Computed values

| Formula | Symmetry | Case | Method | Remark | Result |
|---|---|---|---|---|---|
| MgZnSe2 | Cm | Zn vacancy, site 2a at 0.75 0 0.25 | r2SCAN+rVV10 with HSE06 band edges | - | ZPL of the conduction-band-to-defect transition (initial charge state -1) 1.39 eV; relaxation energy E_rel (electron capture, initial charge -1) 0.48 eV; mean phonon energy of the q → q − 1 electron-capture transition with q = -1 22 meV; lower-bound estimate of the Huang–Rhys parameter S for electron trapping in charge state -1 21.5; classical electron capture barrier for charge state -1 0.44 eV; luminescence band maximum for radiative capture of an electron by the defect with charge -1 0.91 eV |
| Al8SbAs7 | F-43m | As on Al's site, site 16e at 0.13 0.13 0.13 | r2SCAN with HSE06 band edges | - | ZPL for capture of a valence-band hole (initial charge state 0) 0.88 eV; E_rel (h⁺ capture at q = 0) 0.15 eV; mean phonon energy Eph for capture of a hole by the 0 charge state 33 meV; lower limit on the Huang–Rhys factor for hole capture by a center of charge 0 4.6; ΔEb (classical, nonradiative hole capture, q = 0) 0.87 eV; PL peak position for radiative hole capture by the 0 charge state 0.73 eV |
| ordered Mg0.75Hg0.25S | P-43m | Li_Hg | r2SCAN with HSE06 band edges | - | ZPL of the conduction-band-to-defect transition (initial charge state 0) 2.11 eV; relaxation energy E_rel (electron capture, initial charge 0) 0.81 eV; mean phonon energy of the q → q − 1 electron-capture transition with q = 0 29 meV; lower-bound estimate of the Huang–Rhys parameter S for electron trapping in charge state 0 27.9; classical electron capture barrier for charge state 0 0.52 eV; luminescence band maximum for radiative capture of an electron by the defect with charge 0 1.29 eV |
| AgAlTe2 | I-42d | Te vacancy | r2SCAN+rVV10 with HSE06 band edges | - | ZPL for capture of a valence-band hole (initial charge state -1) 1.08 eV; E_rel (h⁺ capture at q = -1) 0.24 eV; mean phonon energy Eph for capture of a hole by the -1 charge state 19 meV; ΔEb (classical, nonradiative hole capture, q = -1) 0.74 eV; PL peak position for radiative hole capture by the -1 charge state 0.84 eV; luminescence band width at 300 K for capture of a hole by the defect with charge -1 0.27 eV |
| ordered In0.25Ga0.75N | P3m1 | N_i | r2SCAN with HSE06 band edges | - | ZPL for capture of a valence-band hole (initial charge state 0) 1.42 eV; ΔEb (classical, nonradiative hole capture, q = 0) 0.03 eV |
| Rh2O3 | Pbcn | Mn on Rh's site | r2SCAN with HSE06 band edges | further charges may be stable | ZPL of the conduction-band-to-defect transition (initial charge state +1) 1.36 eV; relaxation energy E_rel (electron capture, initial charge +1) 0.17 eV; mean phonon energy of the q → q − 1 electron-capture transition with q = +1 55 meV; lower-bound estimate of the Huang–Rhys parameter S for electron trapping in charge state +1 3.1; classical electron capture barrier for charge state +1 2.05 eV; luminescence band maximum for radiative capture of an electron by the defect with charge +1 1.19 eV |
| Mg2B2O5 | P-1 | B_i | r2SCAN with HSE06 band edges | further charges may be stable | ZPL for capture of a valence-band hole (initial charge state -3) 6.26 eV; E_rel (h⁺ capture at q = -3) 2.42 eV; PL peak position for radiative hole capture by the -3 charge state 3.84 eV; luminescence band width at 300 K for capture of a hole by the defect with charge -3 1.05 eV |
| OsSbSe | P21/c | Cl_Se | r2SCAN with HSE06 band edges | - | ZPL for capture of a valence-band hole (initial charge state 0) 1.05 eV; E_rel (h⁺ capture at q = 0) 0.21 eV; mean phonon energy Eph for capture of a hole by the 0 charge state 22 meV; lower limit on the Huang–Rhys factor for hole capture by a center of charge 0 9.4; ΔEb (classical, nonradiative hole capture, q = 0) 0.83 eV; PL peak position for radiative hole capture by the 0 charge state 0.84 eV |
| Sr3Ga4O9 | P-1 | Mg on Ga's site, site 2i at 0.39 0.17 0.8 | HSE06 | further charges may be stable | ZPL of the conduction-band-to-defect transition (initial charge state 0) 3.73 eV; relaxation energy E_rel (electron capture, initial charge 0) 1.38 eV; mean phonon energy of the q → q − 1 electron-capture transition with q = 0 43 meV; lower-bound estimate of the Huang–Rhys parameter S for electron trapping in charge state 0 32.0; classical electron capture barrier for charge state 0 0.99 eV; luminescence band maximum for radiative capture of an electron by the defect with charge 0 2.35 eV |
| GaMg2SbN4 | Pmn21 | Fe_Mg | r2SCAN with HSE06 band edges | - | ZPL for capture of a valence-band hole (initial charge state 0) 2.24 eV; E_rel (h⁺ capture at q = 0) 0.36 eV; mean phonon energy Eph for capture of a hole by the 0 charge state 72 meV; lower limit on the Huang–Rhys factor for hole capture by a center of charge 0 5.0; PL peak position for radiative hole capture by the 0 charge state 1.89 eV |
| stannite InZn2CuS4 | I-42m | Va_S | r2SCAN with HSE06 band edges | further charges may be stable | ZPL of the conduction-band-to-defect transition (initial charge state +2) 1.46 eV; relaxation energy E_rel (electron capture, initial charge +2) 1.37 eV; mean phonon energy of the q → q − 1 electron-capture transition with q = +2 15 meV; lower-bound estimate of the Huang–Rhys parameter S for electron trapping in charge state +2 88.8; classical electron capture barrier for charge state +2 0.00 eV |
| cubic K2CsSb | - | Va_Sb | r2SCAN+rVV10 with HSE06 band edges | - | ZPL of the conduction-band-to-defect transition (initial charge state +2) 1.22 eV; relaxation energy E_rel (electron capture, initial charge +2) 0.32 eV; mean phonon energy of the q → q − 1 electron-capture transition with q = +2 11 meV; lower-bound estimate of the Huang–Rhys parameter S for electron trapping in charge state +2 28.5; classical electron capture barrier for charge state +2 0.62 eV; luminescence band maximum for radiative capture of an electron by the defect with charge +2 0.90 eV |
| Ba3AlB3O9 | R-3 | Va_B | r2SCAN with HSE06 band edges | - | ZPL for capture of a valence-band hole (initial charge state -2) 3.42 eV; E_rel (h⁺ capture at q = -2) 2.57 eV; mean phonon energy Eph for capture of a hole by the -2 charge state 17 meV; lower limit on the Huang–Rhys factor for hole capture by a center of charge -2 153.7; ΔEb (classical, nonradiative hole capture, q = -2) 0.07 eV |
| ordered Hf0.75Ti0.25O2 | P-1 | Va_O, on the 2i (0.43, 0.66, 0.92) site | HSE06 | further charges may be stable | ZPL for capture of a valence-band hole (initial charge state +1) 3.96 eV; E_rel (h⁺ capture at q = +1) 1.41 eV; mean phonon energy Eph for capture of a hole by the +1 charge state 45 meV; lower limit on the Huang–Rhys factor for hole capture by a center of charge +1 31.4; ΔEb (classical, nonradiative hole capture, q = +1) 1.16 eV; PL peak position for radiative hole capture by the +1 charge state 2.55 eV |
| MoO3-II | P21/m | Ho_Mo | r2SCAN+rVV10 with HSE06 band edges | - | ZPL for capture of a valence-band hole (initial charge state -1) 1.99 eV |
| Ca2ZrO4 | Pbam | Cl on O's site, site 4g at 0.23 0.04 0 | r2SCAN with HSE06 band edges | further charges may be stable | ZPL for capture of a valence-band hole (initial charge state 0) 4.74 eV; E_rel (h⁺ capture at q = 0) 1.02 eV; mean phonon energy Eph for capture of a hole by the 0 charge state 65 meV; lower limit on the Huang–Rhys factor for hole capture by a center of charge 0 15.8; ΔEb (classical, nonradiative hole capture, q = 0) 3.37 eV; PL peak position for radiative hole capture by the 0 charge state 3.71 eV |
| TaTlS3 | Pnma | substitutional vanadium impurity at the tantalum site | r2SCAN with HSE06 band edges | further charges may be stable | ZPL of the conduction-band-to-defect transition (initial charge state 0) 0.58 eV; relaxation energy E_rel (electron capture, initial charge 0) 0.37 eV; mean phonon energy of the q → q − 1 electron-capture transition with q = 0 32 meV; lower-bound estimate of the Huang–Rhys parameter S for electron trapping in charge state 0 11.6; classical electron capture barrier for charge state 0 0.03 eV |
| double perovskite WMgCa2O6 | - | Ca_Mg | r2SCAN with HSE06 band edges | further charges may be stable | ZPL of the conduction-band-to-defect transition (initial charge state +1) 3.77 eV; relaxation energy E_rel (electron capture, initial charge +1) 1.45 eV; mean phonon energy of the q → q − 1 electron-capture transition with q = +1 54 meV; lower-bound estimate of the Huang–Rhys parameter S for electron trapping in charge state +1 26.7; classical electron capture barrier for charge state +1 0.92 eV; luminescence band maximum for radiative capture of an electron by the defect with charge +1 2.32 eV |
| Zr2N2Se | P63/mmc | Se_i | r2SCAN with HSE06 band edges | further charges may be stable | ZPL of the conduction-band-to-defect transition (initial charge state +2) 0.58 eV; relaxation energy E_rel (electron capture, initial charge +2) 0.53 eV; mean phonon energy of the q → q − 1 electron-capture transition with q = +2 30 meV; lower-bound estimate of the Huang–Rhys parameter S for electron trapping in charge state +2 17.9; classical electron capture barrier for charge state +2 0.00 eV |
| SnB4O7 | Pmn21 | Va_B, 4b position, fractional coordinates 0.25, 0.82, 0.91 | r2SCAN with HSE06 band edges | further charges may be stable | ZPL of the conduction-band-to-defect transition (initial charge state -2) 3.43 eV; relaxation energy E_rel (electron capture, initial charge -2) 1.26 eV; mean phonon energy of the q → q − 1 electron-capture transition with q = -2 77 meV; classical electron capture barrier for charge state -2 0.93 eV; luminescence band maximum for radiative capture of an electron by the defect with charge -2 2.17 eV; PL FWHM (300 K, electron capture, initial charge -2) 0.77 eV |
| trirutile Li2GeF6 | - | Ga_Ge | r2SCAN with HSE06 band edges | further charges may be stable | ZPL of the conduction-band-to-defect transition (initial charge state 0) 5.57 eV; relaxation energy E_rel (electron capture, initial charge 0) 2.21 eV; mean phonon energy of the q → q − 1 electron-capture transition with q = 0 47 meV; lower-bound estimate of the Huang–Rhys parameter S for electron trapping in charge state 0 46.9; classical electron capture barrier for charge state 0 1.28 eV; luminescence band maximum for radiative capture of an electron by the defect with charge 0 3.36 eV |
| GaCdSbS | R3m | O_Sb | r2SCAN+rVV10 with HSE06 band edges | - | ZPL for capture of a valence-band hole (initial charge state -1) 0.62 eV; E_rel (h⁺ capture at q = -1) 0.57 eV; mean phonon energy Eph for capture of a hole by the -1 charge state 19 meV; lower limit on the Huang–Rhys factor for hole capture by a center of charge -1 29.7; ΔEb (classical, nonradiative hole capture, q = -1) 0.00 eV |
| olivine-type Ca2SiS4 | - | Si_S, Wyckoff position 8d at (0.17, 0.54, 0.27) | r2SCAN with HSE06 band edges | further charges may be stable | ZPL of the conduction-band-to-defect transition (initial charge state +1) 2.43 eV; relaxation energy E_rel (electron capture, initial charge +1) 2.06 eV; mean phonon energy of the q → q − 1 electron-capture transition with q = +1 18 meV; lower-bound estimate of the Huang–Rhys parameter S for electron trapping in charge state +1 114.8; classical electron capture barrier for charge state +1 0.02 eV |
| RhYLa2O6 | P21/c | F_O, 4e site (0.15, 0.04, 0.26) | r2SCAN with HSE06 band edges | - | ZPL for capture of a valence-band hole (initial charge state 0) 2.18 eV; E_rel (h⁺ capture at q = 0) 1.26 eV; mean phonon energy Eph for capture of a hole by the 0 charge state 45 meV; lower limit on the Huang–Rhys factor for hole capture by a center of charge 0 28.2; ΔEb (classical, nonradiative hole capture, q = 0) 0.17 eV; PL peak position for radiative hole capture by the 0 charge state 0.92 eV |
| MoErO4F | P21/c | F_O, 4e site (0.31, 0.22, 0.29) | r2SCAN with HSE06 band edges | further charges may be stable | ZPL for capture of a valence-band hole (initial charge state 0) 3.87 eV; E_rel (h⁺ capture at q = 0) 1.42 eV; mean phonon energy Eph for capture of a hole by the 0 charge state 62 meV; ΔEb (classical, nonradiative hole capture, q = 0) 1.05 eV; PL peak position for radiative hole capture by the 0 charge state 2.44 eV; luminescence band width at 300 K for capture of a hole by the defect with charge 0 0.77 eV |
| Al2Ca2O5 | Fmmm | Va_O, 8f (0.25, 0.25, 0.25) | r2SCAN with HSE06 band edges | further charges may be stable | ZPL for capture of a valence-band hole (initial charge state +1) 2.94 eV; E_rel (h⁺ capture at q = +1) 1.41 eV; mean phonon energy Eph for capture of a hole by the +1 charge state 65 meV; lower limit on the Huang–Rhys factor for hole capture by a center of charge +1 21.6; ΔEb (classical, nonradiative hole capture, q = +1) 0.41 eV; PL peak position for radiative hole capture by the +1 charge state 1.53 eV |
| Sr7HfB6O18 | R-3 | Ni_Hf | r2SCAN with HSE06 band edges | further charges may be stable | ZPL of the conduction-band-to-defect transition (initial charge state -1) 3.93 eV; relaxation energy E_rel (electron capture, initial charge -1) 1.21 eV; mean phonon energy of the q → q − 1 electron-capture transition with q = -1 80 meV; lower-bound estimate of the Huang–Rhys parameter S for electron trapping in charge state -1 15.2; luminescence band maximum for radiative capture of an electron by the defect with charge -1 2.72 eV |
| BaP8 | P-1 | Se on P's site, site 2i at 0.1 0.38 0.67 | r2SCAN with HSE06 band edges | - | ZPL for capture of a valence-band hole (initial charge state 0) 0.87 eV; E_rel (h⁺ capture at q = 0) 0.43 eV; mean phonon energy Eph for capture of a hole by the 0 charge state 23 meV; lower limit on the Huang–Rhys factor for hole capture by a center of charge 0 19.1; ΔEb (classical, nonradiative hole capture, q = 0) 0.11 eV; PL peak position for radiative hole capture by the 0 charge state 0.43 eV |
| high-temperature clinoenstatite (MgSiO3) | - | Va_O, 8f (0.12, 0.25, 0.16) | r2SCAN with HSE06 band edges | further charges may be stable | ZPL of the conduction-band-to-defect transition (initial charge state +1) 3.63 eV; relaxation energy E_rel (electron capture, initial charge +1) 1.54 eV; mean phonon energy of the q → q − 1 electron-capture transition with q = +1 75 meV; lower-bound estimate of the Huang–Rhys parameter S for electron trapping in charge state +1 20.5; classical electron capture barrier for charge state +1 0.71 eV; luminescence band maximum for radiative capture of an electron by the defect with charge +1 2.09 eV |
| tetragonal GaAgS2 | - | Ag_Ga | DD-RSH-CAM | further charges may be stable | ZPL for capture of a valence-band hole (initial charge state -2) 1.44 eV; E_rel (h⁺ capture at q = -2) 0.17 eV; mean phonon energy Eph for capture of a hole by the -2 charge state 32 meV; lower limit on the Huang–Rhys factor for hole capture by a center of charge -2 5.4; ΔEb (classical, nonradiative hole capture, q = -2) 2.33 eV; PL peak position for radiative hole capture by the -2 charge state 1.27 eV |
| Bi3LaTe6 | P21/m | Va_Bi, 2e site (0.6, 0.25, 0.15) | r2SCAN+rVV10 with HSE06 band edges | - | ZPL for capture of a valence-band hole (initial charge state -2) 0.66 eV; E_rel (h⁺ capture at q = -2) 0.39 eV; mean phonon energy Eph for capture of a hole by the -2 charge state 4 meV; lower limit on the Huang–Rhys factor for hole capture by a center of charge -2 105.3; ΔEb (classical, nonradiative hole capture, q = -2) 0.05 eV |
| In2Sc4O9 | P-3c1 | Va_Sc, Wyckoff position 4d (1/3, 2/3, 0.31) | r2SCAN with HSE06 band edges | - | ZPL of the conduction-band-to-defect transition (initial charge state -2) 3.55 eV; relaxation energy E_rel (electron capture, initial charge -2) 1.18 eV; mean phonon energy of the q → q − 1 electron-capture transition with q = -2 59 meV; lower-bound estimate of the Huang–Rhys parameter S for electron trapping in charge state -2 20.2; classical electron capture barrier for charge state -2 1.18 eV; luminescence band maximum for radiative capture of an electron by the defect with charge -2 2.37 eV |